## Ca2BiF (Cmcm, No. 63), temperature: 900, bands: hse06, carriers: electrons, doping: 19
phonons at Γ and the response to a field (r2SCAN) results
static permittivity entered in the AMSET transport calculation: 17.8
effective energy of the polar optical phonons: 27 meV

## lithium strontium orthosilicate (P3121, No. 152)
phonons at Γ and the response to a field (r2SCAN) results
static permittivity entered in the AMSET transport calculation: 7.9
effective energy of the polar optical phonons: 62 meV